We ran PBE on Pr2Co2Al (space group Immm, orthorhombic) and found that its crystallographic density Dx is 6.97 g/cm^3, its energy relative to competing phases is 61 meV/atom and its DOS at the Fermi level is 0.84 per eV per atom.